DFT results

| formula | space group | system | functional | remark | result |
|---|---|---|---|---|---|
| Co3TiW | Cc | - | PET-OMat-S (machine-learned potential) | - | lowest zone-center optical phonon frequency (negative if imaginary) 71.52 1/cm |
| monoclinic YAM | - | point defect O_i | r2SCAN with HSE06 band edges | further charges may be stable | zero-phonon line for electron capture in charge state 0 3.71 eV; Franck–Condon shift for electron capture at charge 0 4.14 eV |
| C2Nb4SSi | P-6m2 | - | DFT (r2SCAN) | - | Nb 4d partial density of states at the Fermi level per eV per Nb atom 0.66; Si 3p partial density of states at the Fermi level per eV per Si atom 0.22; C 2p partial density of states at the Fermi level per eV per C atom 0.098; S 3p partial density of states at the Fermi level per eV per S atom 0.13 |
| yttrium borate (YBO3) | Cmcm | negative charge carriers (e⁻) | HSE06 + spin-orbit coupling | - | S at carrier concentration 1e+18 cm⁻³ and T = 300 K -653 μV K⁻¹; S at carrier concentration 1e+19 cm⁻³ and T = 300 K -455 μV K⁻¹; S at carrier concentration 1e+20 cm⁻³ and T = 300 K -257 μV K⁻¹; S at carrier concentration 1e+21 cm⁻³ and T = 300 K -79 μV K⁻¹ |
| Ba2CaWO6 | I4/m | K on Ba's site | r2SCAN with HSE06 band edges | - | luminescence band width at 300 K for capture of an electron by the defect with charge 0 0.74 eV |
| Ba3S5Si | Pnma | (011) slab, S-terminated, with Ba beneath | r2SCAN+rVV10 | - | outward displacement of the outermost S atoms relative to the slab centre -0.20 Å |
| mercury tungstate (HgWO4) | C2/c | at 300 K | DFT (r2SCAN) | - | median MFP of heat-carrying phonons 18 nm; median group velocity of heat-carrying phonons 1.8 km s⁻¹; thermal-conductivity-weighted median phonon lifetime 10 ps |
| Ba3V0.7Nb1.3O8 | R-3m | random solid solution | DFT (r2SCAN) | - | ΔHf -3.15 eV per atom |
| Ge2IrRhSr2 | Ibam | - | r2SCAN+rVV10 | - | Bader volume averaged over Sr sites 24.5 Å3; Bader volume averaged over Rh sites 18.9 Å3; Bader volume averaged over Ir sites 21.4 Å3; Bader volume averaged over Ge sites 28.6 Å3 |
| ZrRh6Ga5 | Cmmm | - | DFT (r2SCAN) | - | shear modulus 73.7 GPa; elastic modulus 198 GPa; Poisson ratio (ν) 0.34; ρ 10.3 g/cm3; bulk modulus of elasticity 205 GPa; elastic anisotropy (universal index) 0.67 |
| Ge2Pd2Pt | Cmc21 | - | DFT (r2SCAN) | - | ε2 at 0.5 eV excluding the intraband (Drude) term 63; ε2 at 0.75 eV excluding the intraband (Drude) term 51; ε2 at 1 eV excluding the intraband (Drude) term 42; ε2 at 1.25 eV excluding the intraband (Drude) term 35; ε2 at 1.5 eV excluding the intraband (Drude) term 26; ε2 at 2 eV excluding the intraband (Drude) term 19 |
| Ge2SbY5 | I4/mcm | - | DFT (r2SCAN) | - | Y 4d partial density of states at the Fermi level per eV per Y atom 0.87; Ge 4s partial density of states at the Fermi level per eV per Ge atom 0.010; Ge 4p partial density of states at the Fermi level per eV per Ge atom 0.19; Sb 5s partial density of states at the Fermi level per eV per Sb atom 0.007; Sb 5p partial density of states at the Fermi level per eV per Sb atom 0.061 |